When ZrMgO3 (space group P4mm) is calculated with rev-vdW-DF2, the volume of the unit cell (Z = 1) is 70.80 Å³.
We ran DFT (r2SCAN) on Sc2CuSe4 (space group Fd-3m) and found that its volume of the unit cell is 1289 Å³ and its number of formula units Z is 8.